{"compound": "RuNiP6", "space_group": "C2/m, monoclinic", "system": "He_i center", "method": "DFT-r2SCAN", "He binding energy (one added atom) [eV]": -0.17, "partial atomic volume of a single added He atom [Å^3]": 0.8, "change in the cell's net magnetic moment due to a single helium interstitial [μ_B]": 0.00}